DFT results

1. K2Pd3S4 in Fddd: DFT (r2SCAN) b-axis hole effective mass 4.9 m_e, hole effective mass along the a axis 6.4 m_e, mh* along c 13 m_e
2. yttrium vanadium oxide (YVO₄) in I4₁/amd, vanadium vacancy: hybrid DFT (HSE06) (remark: further charges may be stable) trap level Et − Ev (3−/4−) 3.98 eV, trap depth Ec − Et (3−/4−) 0.60 eV, trap level Et − Ev (4−/5−) 4.19 eV, trap depth Ec − Et (4−/5−) 0.38 eV